First-principles data

When a silver interstitial in MgHfSe3 in Fddd, orthorhombic is calculated with r2SCAN+rVV10 (remark: in a cell of 20 atoms, may include the filling of a band), the binding energy E_b of one inserted Ag atom is -1.33 eV.